We ran HSE on alpha-Al$_2$O$_3$ and found that its unit-cell volume (hexagonal axes, Z = 6) is 253.8 Å³.
We ran GGA-PBEsol on Ni$_2$La$_2$O$_5$ [No. 84] and found that its unit-cell volume (Z = 2) is 230.5 Å³.
When TaSn$_2$Tl$_2$O$_5$ [No. 13] is calculated with r²SCAN, the unit-cell volume (80 atoms) is 1384 Å³.
When Pt3Zn3AlSn [Amm2] is calculated with GGA-PBE, the unit-cell volume (Z = 2) is 255.8 Å³ and the volume per atom is 15.99 Å³.
We ran r²SCAN on Cu$_3$FeCaBaAs$_4$ [No. 65] and found that its unit-cell volume is 780.0 Å³ and its number of atoms in the cell is 40.
We ran HSEsol on AlCsTeS [No. 2] and found that its unit-cell volume is 290.8 Å³ and its number of formula units Z is 2.
We ran MACE-MPA-0 (machine-learned potential) on Ba2LaAg5Se6 [C2/m] and found that its unit-cell volume (28 atoms) is 760.0 Å³.
We ran r²SCAN on Ga$_2$Ag$_9$Sr [No. 141] and found that its unit-cell volume is 923.0 Å³, its number of atoms in the cell is 48 and its volume per atom is 19.23 Å³.
When Zn$_2$Ni$_2$Sc [No. 12] is calculated with r²SCAN, the unit-cell volume is 136.5 Å³ and the number of atoms in the cell is 10.
We ran SevenNet-0 (machine-learned potential) on ordered In$_{0.5}$Al$_{0.5}$GaO$_3$ [No. 8] and found that its unit-cell volume is 229.3 Å³ and its number of atoms in the cell is 20.
We ran PET-OMat-S (machine-learned potential) on monoclinic Y₈CoAgAu [Cm] and found that its unit-cell volume (Z = 2) is 586.5 Å³ and its volume per atom is 26.66 Å³.
We ran GGA-PBEsol on Ge$_2$BiSbTe$_5$ [No. 8] and found that its unit-cell volume is 551.8 Å³ and its number of atoms in the cell is 18.